sodium silicide (NaSi) [C2/c], positive charge carriers (holes)
functional: r2SCAN + SOC
thermopower at 600 K for a doping level of 1e+18 cm⁻³: 678 uV/K
thermopower at 600 K for a doping level of 1e+19 cm⁻³: 480 uV/K
thermopower at 600 K for a doping level of 1e+20 cm⁻³: 283 uV/K
thermopower at 600 K for a doping level of 1e+21 cm⁻³: 107 uV/K

Y2BeO4 [Pnma], electrons
functional: r2SCAN + SOC
thermopower at 600 K for a doping level of 1e+18 cm⁻³: -508 uV/K
thermopower at 600 K for a doping level of 1e+19 cm⁻³: -312 uV/K
thermopower at 600 K for a doping level of 1e+20 cm⁻³: -136 uV/K

HP-potassium triborate [C2/c], electron transport
functional: r2SCAN + SOC
thermopower at 600 K for a doping level of 1e+18 cm⁻³: -528 uV/K
thermopower at 600 K for a doping level of 1e+19 cm⁻³: -331 uV/K
thermopower at 600 K for a doping level of 1e+20 cm⁻³: -151 uV/K

antiperovskite OSnSr₃, electron transport
functional: r2SCAN + SOC
remark: The undoped crystal's own electrons and holes change the coefficient by 10 μV/K or more up to 10¹⁹ per cm³ at 300 K, up to 10¹⁹ at 600 K and up to 10²⁰ at 900 K, and the second set's often at heavier doping and lower temperature too. Those values, of which some even have their sign reversed, hang on the gap, and on giving electrons and holes the same relaxation time. r2SCAN usually makes a gap too narrow. HSE06 gives these bands no gap
thermopower at 600 K for a doping level of 1e+18 cm⁻³: -12 uV/K
thermopower at 600 K for a doping level of 1e+19 cm⁻³: -85 uV/K
thermopower at 600 K for a doping level of 1e+20 cm⁻³: -96 uV/K

Ca6AlN5 [P63/mcm], electrons
functional: r2SCAN + SOC
remark: The undoped crystal's own electrons and holes change the coefficient by 10 μV/K or more up to 10¹⁸ per cm³ at 900 K, and the second set's often at heavier doping and lower temperature too. Those values hang on the gap, and on giving electrons and holes the same relaxation time. r2SCAN usually makes a gap too narrow
thermopower at 600 K for a doping level of 1e+18 cm⁻³: -465 uV/K
thermopower at 600 K for a doping level of 1e+19 cm⁻³: -271 uV/K
thermopower at 600 K for a doping level of 1e+20 cm⁻³: -110 uV/K

HgMgP₄Sn₂ [I4̄], electron transport
functional: HSE06 + SOC
thermopower at 600 K for a doping level of 1e+18 cm⁻³: -303 uV/K
thermopower at 600 K for a doping level of 1e+19 cm⁻³: -133 uV/K
thermopower at 600 K for a doping level of 1e+20 cm⁻³: -76 uV/K

HgCdTe2 [R3m], electrons
functional: r2SCAN + SOC
remark: The undoped crystal's own electrons and holes change the coefficient by 10 μV/K or more up to 10¹⁸ per cm³ at 600 K and up to 10¹⁹ at 900 K, and the second set's often at heavier doping and lower temperature too. Those values hang on the gap, and on giving electrons and holes the same relaxation time. r2SCAN can close a real gap. HSE06 gives these bands a gap of 0.32 eV
thermopower at 600 K for a doping level of 1e+18 cm⁻³: -80 uV/K
thermopower at 600 K for a doping level of 1e+19 cm⁻³: -79 uV/K

barium metaphosphate (BaP₂O₆) [P2₁2₁2₁], positive charge carriers (holes)
functional: HSE06 + SOC
remark: The holes are so heavy that they may hop rather than move in bands, which the calculation assumes
thermopower at 600 K for a doping level of 1e+18 cm⁻³: 792 uV/K
thermopower at 600 K for a doping level of 1e+19 cm⁻³: 594 uV/K
thermopower at 600 K for a doping level of 1e+20 cm⁻³: 395 uV/K
thermopower at 600 K for a doping level of 1e+21 cm⁻³: 195 uV/K

ordered Hf₀.₅Ti₀.₅O₂ [P2/c], positive charge carriers (holes)
functional: HSE06 + SOC
thermopower at 600 K for a doping level of 1e+18 cm⁻³: 790 uV/K
thermopower at 600 K for a doping level of 1e+19 cm⁻³: 592 uV/K
thermopower at 600 K for a doping level of 1e+20 cm⁻³: 396 uV/K
thermopower at 600 K for a doping level of 1e+21 cm⁻³: 218 uV/K

Bi₂O₅Ti [Pnma], positive charge carriers (holes)
functional: HSE06 + SOC
thermopower at 600 K for a doping level of 1e+18 cm⁻³: 729 uV/K
thermopower at 600 K for a doping level of 1e+19 cm⁻³: 531 uV/K
thermopower at 600 K for a doping level of 1e+20 cm⁻³: 334 uV/K
thermopower at 600 K for a doping level of 1e+21 cm⁻³: 148 uV/K

cyclopentadienylcesium (C₅H₅Cs) [Pnma], positive charge carriers (holes)
functional: HSE06 + SOC
remark: The holes are so heavy that they may hop rather than move in bands, which the calculation assumes
thermopower at 600 K for a doping level of 1e+18 cm⁻³: 846 uV/K
thermopower at 600 K for a doping level of 1e+19 cm⁻³: 647 uV/K
thermopower at 600 K for a doping level of 1e+20 cm⁻³: 449 uV/K
thermopower at 600 K for a doping level of 1e+21 cm⁻³: 249 uV/K

Ba2SrO3 [P-3m1], holes
functional: r2SCAN + SOC
thermopower at 600 K for a doping level of 1e+18 cm⁻³: 826 uV/K
thermopower at 600 K for a doping level of 1e+19 cm⁻³: 628 uV/K
thermopower at 600 K for a doping level of 1e+20 cm⁻³: 430 uV/K
thermopower at 600 K for a doping level of 1e+21 cm⁻³: 239 uV/K

AsSiTa [P4/nmm], positive charge carriers (holes)
functional: HSE06 + SOC
thermopower at 600 K for a doping level of 1e+18 cm⁻³: 2 uV/K
thermopower at 600 K for a doping level of 1e+19 cm⁻³: 2 uV/K
thermopower at 600 K for a doping level of 1e+20 cm⁻³: 3 uV/K
thermopower at 600 K for a doping level of 1e+21 cm⁻³: 13 uV/K

GeS₄Sc₂ [Pnma], electron transport
functional: HSE06 + SOC
thermopower at 600 K for a doping level of 1e+18 cm⁻³: -646 uV/K
thermopower at 600 K for a doping level of 1e+19 cm⁻³: -448 uV/K
thermopower at 600 K for a doping level of 1e+20 cm⁻³: -258 uV/K
thermopower at 600 K for a doping level of 1e+21 cm⁻³: -98 uV/K

BaCaGa₄O₈ [Imm2], electron transport
functional: r2SCAN + SOC
thermopower at 600 K for a doping level of 1e+18 cm⁻³: -457 uV/K
thermopower at 600 K for a doping level of 1e+19 cm⁻³: -263 uV/K
thermopower at 600 K for a doping level of 1e+20 cm⁻³: -100 uV/K

ordered In₀.₅Al₀.₅Sb [P4̄m2], positive charge carriers (holes)
functional: HSE06 + SOC
thermopower at 600 K for a doping level of 1e+18 cm⁻³: 494 uV/K
thermopower at 600 K for a doping level of 1e+19 cm⁻³: 306 uV/K
thermopower at 600 K for a doping level of 1e+20 cm⁻³: 149 uV/K

3R-zirconium dichloride, electron transport
functional: HSE06 + SOC
thermopower at 600 K for a doping level of 1e+18 cm⁻³: -703 uV/K
thermopower at 600 K for a doping level of 1e+19 cm⁻³: -505 uV/K
thermopower at 600 K for a doping level of 1e+20 cm⁻³: -309 uV/K
thermopower at 600 K for a doping level of 1e+21 cm⁻³: -131 uV/K

Rb2Be2Si2O7 [Pnn2], holes
functional: HSE06 + SOC
thermopower at 600 K for a doping level of 1e+18 cm⁻³: 769 uV/K
thermopower at 600 K for a doping level of 1e+19 cm⁻³: 571 uV/K
thermopower at 600 K for a doping level of 1e+20 cm⁻³: 374 uV/K
thermopower at 600 K for a doping level of 1e+21 cm⁻³: 187 uV/K

Al2WO6 [P-31m], holes
functional: r2SCAN + SOC
thermopower at 600 K for a doping level of 1e+18 cm⁻³: 664 uV/K
thermopower at 600 K for a doping level of 1e+19 cm⁻³: 466 uV/K
thermopower at 600 K for a doping level of 1e+20 cm⁻³: 279 uV/K
thermopower at 600 K for a doping level of 1e+21 cm⁻³: 143 uV/K

CaLiMgN₃Si [C2/m], positive charge carriers (holes)
functional: r2SCAN + SOC
thermopower at 600 K for a doping level of 1e+18 cm⁻³: 652 uV/K
thermopower at 600 K for a doping level of 1e+19 cm⁻³: 455 uV/K
thermopower at 600 K for a doping level of 1e+20 cm⁻³: 262 uV/K
thermopower at 600 K for a doping level of 1e+21 cm⁻³: 108 uV/K

aluminum monotelluride (AlTe) [P6₃/mmc], electron transport
functional: r2SCAN + SOC
remark: The undoped crystal's own electrons and holes change the coefficient by 10 μV/K or more up to 10¹⁸ per cm³ at 900 K, and the second set's often at heavier doping and lower temperature too. Those values hang on the gap, and on giving electrons and holes the same relaxation time. r2SCAN usually makes a gap too narrow. HSE06 gives these bands a gap of 1.38 eV
thermopower at 600 K for a doping level of 1e+18 cm⁻³: -640 uV/K
thermopower at 600 K for a doping level of 1e+19 cm⁻³: -442 uV/K
thermopower at 600 K for a doping level of 1e+20 cm⁻³: -249 uV/K
thermopower at 600 K for a doping level of 1e+21 cm⁻³: -82 uV/K

ordered Mg₀.₂₅Zn₀.₇₅S [Pm], electron transport
functional: HSE06 + SOC
thermopower at 600 K for a doping level of 1e+18 cm⁻³: -388 uV/K
thermopower at 600 K for a doping level of 1e+19 cm⁻³: -199 uV/K
thermopower at 600 K for a doping level of 1e+20 cm⁻³: -64 uV/K

K₂PdSe₂ [Immm], electron transport
functional: HSE06 + SOC
thermopower at 600 K for a doping level of 1e+18 cm⁻³: -669 uV/K
thermopower at 600 K for a doping level of 1e+19 cm⁻³: -471 uV/K
thermopower at 600 K for a doping level of 1e+20 cm⁻³: -273 uV/K
thermopower at 600 K for a doping level of 1e+21 cm⁻³: -88 uV/K

Mg2HgZn2Se5 [I-4m2], electrons
functional: r2SCAN + SOC
thermopower at 600 K for a doping level of 1e+18 cm⁻³: -350 uV/K
thermopower at 600 K for a doping level of 1e+19 cm⁻³: -168 uV/K
thermopower at 600 K for a doping level of 1e+20 cm⁻³: -50 uV/K

germanium(IV) sulfide (GeS₂) [P4₂/nmc], positive charge carriers (holes)
functional: HSE06 + SOC
thermopower at 600 K for a doping level of 1e+18 cm⁻³: 761 uV/K
thermopower at 600 K for a doping level of 1e+19 cm⁻³: 562 uV/K
thermopower at 600 K for a doping level of 1e+20 cm⁻³: 364 uV/K
thermopower at 600 K for a doping level of 1e+21 cm⁻³: 169 uV/K

holmium arsenide (HoAs) [Fm3̄m], electron transport
functional: r2SCAN + SOC
remark: The undoped crystal's own electrons and holes change the coefficient by 10 μV/K or more up to 10²⁰ per cm³ at 300 K, up to 10²¹ at 600 K and up to 10²¹ at 900 K, and the second set's often at heavier doping and lower temperature too. Those values hang on the overlap, and on giving electrons and holes the same relaxation time. r2SCAN can close a real gap. In the DFT code and without spin-orbit coupling, HSE06 gives these bands no gap
thermopower at 600 K for a doping level of 1e+18 cm⁻³: -14 uV/K
thermopower at 600 K for a doping level of 1e+19 cm⁻³: -14 uV/K
thermopower at 600 K for a doping level of 1e+20 cm⁻³: -16 uV/K
thermopower at 600 K for a doping level of 1e+21 cm⁻³: -24 uV/K